First-principles data

A nearest-neighbor Sr_La–N_O pair in rhombohedral perovskite LAO was studied in HSE06 hybrid DFT (remark: N_O–Sr_La(+5) may not be converged), where its magnetic moment (q = +5) equals 1 μ_B.
A nearest-neighbor S_Si–P_Si pair in diamond cubic silicon was studied in HSE06 hybrid DFT, where its magnetic moment (q = +1) equals 0 μ_B and its magnetic moment (q = 0) equals 1 μ_B.